Computed values

At the DFT (r2SCAN) level, Hg3ZnSeTe3 (Pmm2) (+2.4% biaxial strain in the (001) plane) shows a longest Zn–X distance (X = first-shell neighbor) of 2.698 Å and a perpendicular strain ε_⊥ along the (001) normal of -3.361 %.

At the HSE06 + spin-orbit coupling level, holes in Sr3Ga3Ge2SbO14 (P321) (remark: The holes are so heavy that they may hop rather than move in bands, which the calculation assumes) shows a S (600 K, doping 1e+18 cm⁻³) of 822 μV/K, a S (600 K, doping 1e+19 cm⁻³) of 624 μV/K, a S (600 K, doping 1e+20 cm⁻³) of 425 μV/K and a S (600 K, doping 1e+21 cm⁻³) of 225 μV/K.

According to DFT (r2SCAN), Ni2BaP8(310) (Fm-3m, #225) (no spin) has a surface formation energy of 0.2 J m⁻².

According to DFT (r2SCAN), Fe6NiPt12 (R-3) has a mean Bader charge on iron atoms of 0.87 e, a mean Bader charge on nickel atoms of 0.48 e and a mean Bader charge on platinum atoms of -0.47 e.

At the hybrid DFT (HSE06) level, BaAlSiF (P4/nmm) (remark: without LO-TO splitting) shows a highest Γ-point phonon frequency of 401 cm⁻¹.

At the DFT (r2SCAN) level, MgLi4N2 (R-3m, #166) shows a V/N of 9 Å3/atom.

At the DFT (r2SCAN) level, TiLi2K2S4 (P42/mcm, #132) shows a convex hull distance ΔE_hull of 0.0 meV/atom, a cohesion energy of 3.95 eV atom⁻¹ and a volumetric mass density of 2.05 g/cm3.

According to DFT (r2SCAN), Sr2NiZn2P3 (P63/mmc) has an incompressibility of 75 GPa.

According to r2SCAN+rVV10, C6H11Cl13N2Zn6 (C2, #5) has an electron occupation of the 2p subshell per nitrogen atom of 3.1, a normalized first moment of the occupied N 2p projected density of states about the VBM of -5.54 eV, an electron occupation of the 1s subshell per hydrogen atom of 0.7, a normalized first moment of the occupied H 1s projected density of states about the VBM of -5.05 eV, an electron occupation of the 3d subshell per zinc atom of 10 and a normalized first moment of the occupied Zn 3d projected density of states about the VBM of -5.44 eV.

At the r2SCAN+rVV10 shifted to the HSE06 gap level, CePrBr5 (P21/m) shows a long-wavelength refractive index of 2.31, an optical permittivity ε_opt of 5.35, a n at 589 nm of 2.05, a long-wavelength Δn of 0.350, a birefringence value (Δn) at λ = 589 nm of 0.260 and a direct optical absorption onset E_onset at 1 μm⁻¹ of 1.32 eV.

At the hybrid DFT (HSE06) level, Ba2CN2H2 (P-3m1, #164) shows a volumetric mass density of 3.666 g/cm3, a mean nearest-neighbour distance of 2.048 Å, a unit cell dimension a of 4.382 Å, a cell length c of 8.625 Å and an avg. NN distance at the Ba site (7 neighbors) of 2.756 Å.

According to DFT (r2SCAN), the (010) surface of CsH3P2O6 (P-1) (ending in H (out of CsH) over half a plane of H2O2 and O, from the bulk band edges) has a surface ionization potential of 7.7 eV.